Simulation summary

DFT-r2SCAN run on Ca5Ga2 (Ibam) finished: absorption cross section per unit volume of a small sphere in water from 400 to 700 nm = 23 μm²/μm³, absorption cross section per unit volume of a small sphere in water from 700 to 1350 nm = 5.0 μm²/μm³
DFT-r2SCAN run on Ca6In5Ga (Cmmm) finished: absorption cross section per unit volume of a small sphere in water from 400 to 700 nm = 24 μm²/μm³, absorption cross section per unit volume of a small sphere in water from 700 to 1350 nm = 5.9 μm²/μm³
DFT-r2SCAN run on La2MgGa (P4/mmm) finished: absorption cross section per unit volume of a small sphere in water from 400 to 700 nm = 16 μm²/μm³, absorption cross section per unit volume of a small sphere in water from 700 to 1350 nm = 3.8 μm²/μm³
DFT-r2SCAN run on CaMg5 (P6/mmm) finished: absorption cross section per unit volume of a small sphere in water from 400 to 700 nm = 13 μm²/μm³, absorption cross section per unit volume of a small sphere in water from 700 to 1350 nm = 3.4 μm²/μm³
r2SCAN+rVV10 run on InGaBi (P21/m) finished: absorption cross section per unit volume of a small sphere in water from 400 to 700 nm = 6.3 μm²/μm³, absorption cross section per unit volume of a small sphere in water from 700 to 1350 nm = 2.2 μm²/μm³
DFT-r2SCAN run on GdTaSi (P4/nmm) finished: absorption cross section per unit volume of a small sphere in water from 400 to 700 nm = 12 μm²/μm³, absorption cross section per unit volume of a small sphere in water from 700 to 1350 nm = 5.4 μm²/μm³
DFT-r2SCAN run on Ti2InGa (P4/mmm) finished: absorption cross section per unit volume of a small sphere in water from 400 to 700 nm = 15 μm²/μm³, absorption cross section per unit volume of a small sphere in water from 700 to 1350 nm = 6.4 μm²/μm³
DFT-r2SCAN run on HfZr2 (Cmcm) finished: absorption cross section per unit volume of a small sphere in water from 400 to 700 nm = 11 μm²/μm³, absorption cross section per unit volume of a small sphere in water from 700 to 1350 nm = 3.9 μm²/μm³
DFT-r2SCAN run on La2Ni3AuSi4 (P-4m2) finished: absorption cross section per unit volume of a small sphere in water from 400 to 700 nm = 17 μm²/μm³, absorption cross section per unit volume of a small sphere in water from 700 to 1350 nm = 7.5 μm²/μm³
DFT-r2SCAN run on LaMn2P2 (I4/mmm) finished: absorption cross section per unit volume of a small sphere in water from 400 to 700 nm = 13 μm²/μm³, absorption cross section per unit volume of a small sphere in water from 700 to 1350 nm = 4.8 μm²/μm³
DFT-r2SCAN run on Sc2FeIr5B2 (P4/mbm) finished: absorption cross section per unit volume of a small sphere in water from 400 to 700 nm = 9.2 μm²/μm³, absorption cross section per unit volume of a small sphere in water from 700 to 1350 nm = 2.7 μm²/μm³
DFT-r2SCAN run on TmRh3C (Pm-3m) finished: absorption cross section per unit volume of a small sphere in water from 400 to 700 nm = 11 μm²/μm³, absorption cross section per unit volume of a small sphere in water from 700 to 1350 nm = 3.7 μm²/μm³